Simulation summary

HSE06 run on Cu2 O1 in Pn-3m, C at the O position finished: transition level ε(+/0) measured from the VBM = 0.10 eV, transition level ε(+/0) measured down from the CBM = 1.93 eV, transition level ε(0/−) measured from the VBM = 0.89 eV, transition level ε(0/−) measured down from the CBM = 1.13 eV, transition level ε(−/2−) measured from the VBM = 1.78 eV, transition level ε(−/2−) measured down from the CBM = 0.25 eV